Compound	Symmetry	Functional	Real part of the dielectric function at 633 nm	Imaginary relative permittivity (2nk) at 633 nm
ZnAuCaBa	Amm2	r2SCAN	-6.6	9.9
GaAu<sub>6</sub>CuBa<sub>2</sub>	R-3m	r2SCAN	-0.10	17
Zn<sub>2</sub>Mg<sub>6</sub>Ba	P4/mmm	r2SCAN	-16	18
Ru<sub>5</sub>VNb<sub>2</sub>B<sub>2</sub>	P4/mbm	r2SCAN	27	33
ordered Ba<sub>0.5</sub>Sr<sub>0.5</sub>AuGa	P-3m1	r2SCAN	-7.9	11
Ru<sub>2</sub>W<sub>3</sub>V<sub>4</sub>	P-3m1	r2SCAN	6.4	34
RhY<sub>4</sub>Sb	P2<sub>1</sub>/m	r2SCAN	2.2	13
TiPdZnAl	F-43m	r2SCAN	0.61	15